Calculated properties

compound; symmetry; case; theory; lowest antisite pair formation energy [eV]
NdFe4B; P6/mmm; -; r2SCAN; 1.95
Hg3Te2Se; Imm2, #44; -; r2SCAN+rVV10; 2.17
SrCuRhS3; P-31m, #162; elements: metals; r2SCAN; 1.69